Simulation summary

InO₅RhSr₂ (Cmc2₁); r²SCAN; electric field gradient V_zz at In -11.0 ×10²¹ V/m²; quadrupole asymmetry parameter for indium 0.45; In quadrupolar coupling constant C_Q (absolute value) 206 MHz; maximum indium nuclear quadrupole resonance (NQR) frequency 33.8 MHz; electric field gradient V_zz at Rh -5.00 ×10²¹ V/m²; quadrupole asymmetry parameter for rhodium 0.58
Fr4HgSb2 (R-3m); r2SCAN+rVV10; electric field gradient V_zz at Sb 23.5 ×10²¹ V/m²; quadrupole asymmetry parameter for antimony 0.00; Sb quadrupolar coupling constant C_Q (absolute value) 308 MHz; maximum antimony nuclear quadrupole resonance (NQR) frequency 92.4 MHz